Calculated properties

NaSnP (No. 186) by r2SCAN+SOC => VB spin splitting 16 meV, conduction-band spin splitting 43 meV
CuGaZrSe₃ (No. 63) by r2SCAN+SOC => VB spin splitting 0.00 meV, k-linear spin-splitting coefficient of the valence band 0.00 eV Å, conduction-band spin splitting 0.00 meV, CB spin-splitting coefficient α 0.00 eV Å
Y₂GeTe₄ (No. 12) by r2SCAN+SOC => VB spin splitting 0.00 meV, k-linear spin-splitting coefficient of the valence band 0.00 eV Å, conduction-band spin splitting 0.00 meV, CB spin-splitting coefficient α 0.00 eV Å
SrLaScO₄ (No. 36) by r2SCAN+SOC => VB spin splitting 0.00 meV, conduction-band spin splitting 0.00 meV
Ba2(OH)2ICl (P3m1) by r2SCAN+SOC => VB spin splitting 0.00 meV, conduction-band spin splitting 0.00 meV
Na2LiGaF6 (P21/c) by r2SCAN+SOC => VB spin splitting 0.00 meV, k-linear spin-splitting coefficient of the valence band 0.00 eV Å, conduction-band spin splitting 0.00 meV, CB spin-splitting coefficient α 0.00 eV Å
NaPb₂ScO₆ (No. 146) by r2SCAN+SOC => VB spin splitting 15 meV, conduction-band spin splitting 0.00 meV, CB spin-splitting coefficient α 0.05 eV Å
Ag2BiAsS4 (Imma) by r2SCAN+SOC => VB spin splitting 0.00 meV, k-linear spin-splitting coefficient of the valence band 0.00 eV Å, conduction-band spin splitting 0.00 meV, CB spin-splitting coefficient α 0.00 eV Å
bulk Janus 3R-molybdenum sulfide selenide by r2SCAN+SOC => VB spin splitting 0.00 meV, conduction-band spin splitting 37 meV
Sr4V2O9 (P-3c1) by r2SCAN+SOC => VB spin splitting 0.00 meV, k-linear spin-splitting coefficient of the valence band 0.00 eV Å, conduction-band spin splitting 0.00 meV, CB spin-splitting coefficient α 0.00 eV Å
Cs₃SrGe₂Cl₉ (No. 164) by r2SCAN+SOC => VB spin splitting 0.00 meV, k-linear spin-splitting coefficient of the valence band 0.00 eV Å, conduction-band split-off energy 0.19 eV, conduction-band spin splitting 0.00 meV, CB spin-splitting coefficient α 0.00 eV Å
SbO₂F (No. 52) by r2SCAN+SOC => VB spin splitting 0.00 meV, k-linear spin-splitting coefficient of the valence band 0.00 eV Å, conduction-band spin splitting 0.00 meV, CB spin-splitting coefficient α 0.00 eV Å
AgVCl₆ (No. 148) by r2SCAN+SOC => VB spin splitting 0.00 meV, k-linear spin-splitting coefficient of the valence band 0.00 eV Å, conduction-band spin splitting 0.00 meV, CB spin-splitting coefficient α 0.00 eV Å
RbAuSe (Pmma) by r2SCAN+SOC => VB spin splitting 0.00 meV, k-linear spin-splitting coefficient of the valence band 0.00 eV Å, conduction-band spin splitting 0.00 meV, CB spin-splitting coefficient α 0.00 eV Å
C20H36N4O10 (P-1) by r2SCAN+SOC => VB spin splitting 0.00 meV, k-linear spin-splitting coefficient of the valence band 0.00 eV Å, conduction-band spin splitting 0.00 meV, CB spin-splitting coefficient α 0.00 eV Å
Li₄PtSiO₆ (No. 5) by r2SCAN+SOC => VB spin splitting 170 meV, conduction-band spin splitting 34 meV, CB spin-splitting coefficient α 0.17 eV Å